Simulation summary

Crystal; Space group; Case; Functional; Remark; Result
Bi2CoAlO6; R3; -; r²SCAN+U; signs depend on the cell's orientation; "piezoelectric strain coefficient (d11) 2.0 pC/N; piezoelectric strain coefficient (d14) -1.5 pC/N; piezoelectric strain coefficient (d15) 50.4 pC/N; piezoelectric strain coefficient (d22) 13.2 pC/N; piezoelectric strain coefficient (d31) 1.6 pC/N; piezoelectric strain coefficient (d33) 17.8 pC/N"
Ag2HgIrF8; P2/m; -; r2SCAN; -; largest spin moment within a sphere 0.45 μB
In5NP2As2; R3m; -1.6% biaxial strain in the (0001) plane; HSE06; -; theoretical band gap 0.0 eV
RbLiMnBr4; P21/m; -; r²SCAN+U+rVV10; -; theoretical least direct gap 4.07 eV